crystal, symmetry, functional, remark, magnetic moment per formula unit [μB]
WFe2Al, "Fm-3m, cubic", DFT-LDA, other calculations of this phase find no net moment, 0.79